DFT results

r2SCAN with independent particles and HSE06's gap, where absorption reaches 1 per μm run on O4 Pb3 Zn1 (P2₁3) finished: photon energy at which absorption reaches 1 per μm = 3.05 eV
r2SCAN+rVV10 with independent particles and HSE06's gap, where absorption reaches 1 per μm run on BaIn2O4 (P21/c) (remark: 0.46 eV above the gap) finished: photon energy at which absorption reaches 1 per μm = 3.20 eV
r2SCAN with independent particles and HSE06's gap, where absorption reaches 1 per μm run on Ca2 Mo1 O5 (C2), gap: HSE06, wavelength: 589, thickness: 500 (remark: by direct transitions alone, 0.13 eV above the indirect gap) finished: photon energy at which absorption reaches 1 per μm = 4.54 eV